Computed values

1. Cd2HgTe3 in P3m1: DFT-r2SCAN volume of the unit cell 212.2 Å³, number of formula units Z 1
2. NaHfZrN3 in C2/m: DFT-PBEsol volume of the unit cell 301.9 Å³, number of formula units Z 4
3. La4In2O in I4/mmm: DFT-r2SCAN volume of the unit cell 424.0 Å³, number of formula units Z 2
4. Cu2CdSiS4 in I-42m: DFT-r2SCAN volume of the unit cell (16 atoms) 305.4 Å³, volume per atom 19.09 Å³
5. MnFe3Al6 in Amm2: DFT-PBEsol volume of the unit cell (Z = 2) 245.3 Å³
6. Sc2BiAsO6 in R3m: DFT-r2SCAN volume of the unit cell (hexagonal axes) 441.0 Å³, number of formula units Z 3
7. ZrRuBr6 in P31m: DFT (LDA) volume of the unit cell (8 atoms) 212.8 Å³
8. V7BiO12 in Cm: PBE+U volume of the unit cell (40 atoms) 447.2 Å³, volume per atom 11.18 Å³
9. Cu3Sn in I4/mmm: DFT-r2SCAN volume of the unit cell 112.0 Å³, number of atoms in the cell 8, volume per atom 14.00 Å³
10. Be3CoSe4 in I-42m: DFT-r2SCAN volume of the unit cell (16 atoms) 292.6 Å³, volume per atom 18.29 Å³
11. potassium tetrabromopalladate (K2PdBr4) in P4/mmm: DFT-PBEsol volume of the unit cell (7 atoms) 231.7 Å³, volume per atom 33.10 Å³
12. Hf4AlBi2 in I4/mcm: DFT-r2SCAN volume of the unit cell (Z = 4) 649.3 Å³, volume per atom 23.19 Å³